Computed values

We ran LDA on Ti₃PbBaO₈ (space group Cm) (remark: doubtful: it includes the strain energy of another functional's geometry) and found that its ΔH_mix relative to Pb₂Ti₃O₈ (C2/m) and Ba₂Ti₃O₈ (C2/m) is -13.16 meV/atom.